Computed values

r²SCAN+rVV10 predicts that the (100) surface of cubic K<sub>3</sub>Sb (half a layer of K termination above KSb) has an empty surface states below conduction bottom of 0.95 eV and a tensile surface stress averaged over directions of 0.3 N/m.
r2SCAN predicts that the (121) surface of Sr3MgGe2 (Ibam) (ending in Sr over Sr) has an empty surface states below conduction bottom of 0.34 eV and a tensile surface stress averaged over directions of 0.1 N/m.
r2SCAN predicts that the (001) surface of tetragonal GaAlP<sub>2</sub> (P-4m2) (half a layer of Ga termination above P) has an empty surface states below conduction bottom of 0.68 eV and a tensile surface stress averaged over directions of -0.2 N/m.
r2SCAN gives the (100) surface of tetragonal Ca<sub>4</sub>As<sub>2</sub>S (I-42d) (half a layer of S termination above 2 Ca) an empty surface states below conduction bottom of 0.20 eV and a tensile surface stress averaged over directions of 0.4 N/m.
r2SCAN gives the (001) surface of monoclinic Ca<sub>5</sub>Si<sub>2</sub>N<sub>6</sub> (C2/m) (half a layer of Ca termination above Si) (remark: The ionisation energy lies outside the usual range, so it may be wrong) an empty surface states below conduction bottom of 2.10 eV and a tensile surface stress averaged over directions of -1.0 N/m.
r2SCAN gives the (010) surface of orthorhombic LaSi<sub>2</sub>P<sub>6</sub> (Cmc2<sub>1</sub>) (3 P termination above LaP<sub>3</sub>) an empty surface states below conduction bottom of 0.19 eV and a tensile surface stress averaged over directions of 1.0 N/m.
r2SCAN gives the (0001) surface of hexagonal Y<sub>2</sub>AgCuO<sub>4</sub> (P-6m2) (half a layer of Ag termination above O) an empty surface states below conduction bottom of 1.40 eV and a tensile surface stress averaged over directions of 0.6 N/m.
r2SCAN predicts that the (001) surface of monoclinic Ba<sub>3</sub>P<sub>3</sub>N<sub>7</sub> (P2/c) (Ba termination above PN) has an empty surface states below conduction bottom of 0.72 eV and a tensile surface stress averaged over directions of 1.3 N/m.